DFT results

With r2SCAN+rVV10, we obtain for cesium strontium chloride (space group Pnma) a unit-cell volume of 656.8 Å³, a number of formula units Z of 4 and a volume per atom of 32.84 Å³.
With r2SCAN meta-GGA, we obtain for Ga6AlAs7 (space group R3m) a cell volume (hexagonal axes, 42 atoms) of 956.3 Å³ and a volume per atom of 22.77 Å³.
With DFT (PBEsol), we obtain for Cd5Zn2Se2Te5 (space group R3m) a volume of the unit cell (hexagonal axes) of 1289 Å³ and a number of atoms in the cell of 42.
Calculations on EuZn2P2 (space group P-3m1) with r2SCAN meta-GGA yield a unit cell volume (Z = 1) of 98.30 Å³.
With revTPSS, we obtain for MgPt3 (space group Pm-3m) a cell volume V (4 atoms) of 59.80 Å³.
With r2SCAN meta-GGA, we obtain for β-CsBiS2 a unit-cell volume (Z = 4) of 554.4 Å³.
With PET-OMat-S (machine-learned potential), we obtain for WMn2Pt (space group P4/mmm) a unit-cell volume of 54.70 Å³, a number of atoms in the cell of 4 and a volume per atom of 13.67 Å³.
With DFT (PBEsol), we obtain for Ru3Ge2 (space group P-6m2) a unit cell volume (Z = 1) of 76.26 Å³.
Calculations on Mn8N (space group P4_2/mnm) with r2SCAN meta-GGA yield a unit cell volume (18 atoms) of 245.0 Å³.
Calculations on TaRh2Al (space group P4/mmm) with OFR2 yield a cell volume (4 atoms) of 57.11 Å³ and a volume per atom of 14.28 Å³.
With r2SCAN meta-GGA, we obtain for monoclinic NbO(PO4) (space group P21/c) a unit cell volume (Z = 8) of 799.7 Å³.
With PET-OMat-S (machine-learned potential), we obtain for U2Ir2In (space group P4/mbm) a volume of the conventional unit cell (Z = 2) of 209.0 Å³.
With r2SCAN meta-GGA, we obtain for gallium telluride (space group Pm-3m) a cell volume V of 50.06 Å³ and a number of atoms in the cell of 2.
Calculations on ZrCrN2 (space group P-3m1) with DFT (PBE) (remark: not the ground state) yield a conventional cell volume of 43.19 Å³ and a number of formula units Z of 1.
With CAM-B3LYP, we obtain for AgAlS2 (space group P-4m2) a volume of the unit cell (Z = 1) of 85.97 Å³.
Calculations on K3NaZn12O14 (space group Pm) with r2SCAN+rVV10 yield a unit cell volume (30 atoms) of 386.1 Å³.
Calculations on Zr5O2 (space group C2/c) with r2SCAN meta-GGA yield a cell volume of 478.8 Å³ and a number of atoms in the cell of 28.
Calculations on 2H ε-gallium selenide with PBE+D3(BJ) yield a cell volume V of 196.3 Å³ and a number of atoms in the cell of 8.
Calculations on Zn2Al3 (space group Immm) with DFT (PBEsol) yield a unit cell volume of 155.4 Å³ and a number of atoms in the cell of 10.
Calculations on Ca5P8 (space group C2/m) with r2SCAN meta-GGA yield a volume of the conventional unit cell of 585.0 Å³ and a number of atoms in the cell of 26.
With BEEF-vdW, we obtain for MgO (space group P42/mnm) a unit cell volume of 102.5 Å³, a number of formula units Z of 4 and a volume per atom of 12.81 Å³.
Calculations on Nd2Co3Al9 (space group Cmcm) with r2SCAN meta-GGA yield a cell volume of 902.2 Å³, a number of formula units Z of 4 and a volume per atom of 16.11 Å³.
Calculations on Ca2Pt(OH)2S2 (space group C2/m) with r2SCAN meta-GGA yield a cell volume V of 316.3 Å³, a number of formula units Z of 2 and a volume per atom of 17.57 Å³.
Calculations on Ba2AgO3 (space group Immm) with vdW-DF-cx yield a cell volume V (12 atoms) of 212.6 Å³ and a volume per atom of 17.72 Å³.
Calculations on MgCo8CdB8 (space group P2_1/m) with r2SCAN meta-GGA yield a unit cell volume (36 atoms) of 320.4 Å³ and a volume per atom of 8.900 Å³.
With r2SCAN+rVV10, we obtain for KVOF3 (space group Cmc2_1) a cell volume of 355.0 Å³, a number of formula units Z of 4 and a volume per atom of 14.79 Å³.
With r2SCAN+D3(BJ), we obtain for WRe2S2Se4 (space group P3m1) a unit cell volume of 177.0 Å³, a number of atoms in the cell of 9 and a volume per atom of 19.67 Å³.
Calculations on lithium monoboride (space group P6_3/mmc) with DFT (PBEsol) yield a unit cell volume of 42.44 Å³, a number of atoms in the cell of 4 and a volume per atom of 10.61 Å³.
With PET-OMAD-S+D3(BJ) (machine-learned potential), we obtain for K2NiF4-type Ca2GeO4 (space group I4/mmm) a volume of the unit cell of 159.0 Å³ and a number of atoms in the cell of 14.
With r2SCAN meta-GGA, we obtain for TiWTc2 (space group Fm-3m) a unit cell volume of 238.4 Å³ and a number of formula units Z of 4.
With MS-B86bl, we obtain for Zr3Cu4Ga2 (space group P-62m) a unit cell volume (9 atoms) of 143.4 Å³.
Calculations on MgCuPBr (space group P4/mmm) with DFT (PBE) yield a cell volume of 75.56 Å³, a number of formula units Z of 1 and a volume per atom of 18.89 Å³.